hexagonal molybdenum digermanide (MoGe₂) (space group P6₂22, hexagonal), biaxial ε∥ = -1.5%, (0001) plane by DFT-r2SCAN => energy difference ΔE with respect to the unstrained lattice 6.949 meV/atom, average in-plane stress (σxx + σyy)/2 (tensile > 0) -5.110 GPa
trigonal LiCaLuF₆ (space group P3, trigonal), +0.8% axial strain in the [11̄00] direction by DFT-PBEsol => energy difference ΔE with respect to the unstrained lattice 0.077 meV/atom, uniaxial stress (tension positive) 0.699 GPa